Simulation summary

Crystal & Symmetry & Functional & Result \\
\hline
RuPt2NiGe4 & Pm & PET-OMat-S (machine-learned potential) & conventional cell volume (Z = 1) 125.9 Å³ \\
cesium barium iron arsenide (CsBaFe$_{4}$As$_{4}$) & Cmmm & DFT-r2SCAN & unit cell volume (Z = 2) 451.0 Å³; volume per atom 22.55 Å³ \\
intermetallic Ag$_{4}$SnIn & P4/mmm & DFT-HSE06 & unit cell volume (6 atoms) 119.0 Å³ \\
InBAl$_{2}$N$_{4}$ & P-42m & DFT-PBE & cell volume 84.07 Å³; number of formula units Z 1; volume per atom 10.51 Å³ \\
intermetallic CuMg & Pm-3m & DFT-r2SCAN & unit cell volume 30.23 Å³; number of atoms in the cell 2 \\
ZrSnSe4 & P-3m1 & PBE+D3(BJ) & cell volume 150.1 Å³; number of atoms in the cell 6 \\
CaMg3C8 & Immm & PET-OMAD-S (machine-learned potential) & conventional cell volume 329.1 Å³; number of formula units Z 2 \\
intermetallic Na$_{2}$Zn & I4/mcm & DFT-PBE & cell volume (Z = 4) 329.0 Å³ \\
VSiB & I4$_{1}$/amd & DFT-r2SCAN & unit-cell volume 238.3 Å³; number of atoms in the cell 24 \\
rutile MgF2 & P42/mnm & r²SCAN+D4 & cell volume 64.65 Å³; number of formula units Z 2 \\
Fe$_{2}$GeS$_{2}$Se & Pc & MACE-MPA-0 (machine-learned potential) & unit cell volume (Z = 2) 175.0 Å³ \\
Ba$_{6}$Mo$_{3}$O$_{12}$(SO$_{6}$) & R3 & DFT-HSE06 & volume of the conventional unit cell (hexagonal axes, Z = 3) 1227 Å³ \\
KAu2P2 & I4/mmm & PET-MAD-S 1.6 (machine-learned potential) & unit cell volume 199.6 Å³; number of atoms in the cell 10; volume per atom 19.96 Å³ \\
AlB$_{2}$N$_{3}$ & Cm & DFT-PBE & unit cell volume 225.3 Å³; number of atoms in the cell 24; volume per atom 9.389 Å³ \\
KCo2Se2 & I4/mmm & r²SCAN+rVV10 & cell volume (Z = 2) 203.5 Å³ \\
germanium(IV) oxide (GeO$_{2}$) & P-3m1 & r²SCAN+rVV10 & cell volume V 32.28 Å³; number of formula units Z 1 \\
CaHf2MgP4 & P4/mmm & LAK & cell volume V 157.3 Å³; number of atoms in the cell 8 \\
barium lead tin fluoride (BaPbSn$_{2}$F$_{8}$) & Imm2 & DFT-HSE06 & conventional cell volume (24 atoms) 453.0 Å³ \\
V$_{3}$Si$_{2}$Ge$_{4}$ & C2 & MACE-MPA-0 (machine-learned potential) & unit cell volume 250.6 Å³; number of atoms in the cell 18 \\
LaAuGe2 & R-3m & HSE12s & volume of the conventional unit cell (hexagonal axes, Z = 3) 262.6 Å³ \\
intermetallic TiNbRu$_{4}$Co$_{2}$ & Pmm2 & DFT-r2SCAN & unit-cell volume (Z = 1) 107.1 Å³; volume per atom 13.39 Å³ \\
C2H4N4 & P21/c & rVV10 & unit-cell volume (Z = 4) 413.6 Å³ \\
Fe2CoPtB2 & Pma2 & PET-OMat-S (machine-learned potential) & cell volume V 118.4 Å³; number of atoms in the cell 12; volume per atom 9.865 Å³ \\
AgGaSeS & Cc & DFT-PBE & volume of the conventional unit cell 381.4 Å³; number of formula units Z 4 \\